Computed values

BaMgSbAs (I4/mmm) by r²SCAN+rVV10, from the optical spectrum => plasma energy of the free electrons 3.14 eV
Pd$_2$BiSb (P$\bar{6}$m2, hexagonal) by r²SCAN, from the optical spectrum => plasma energy of the free electrons 6.92 eV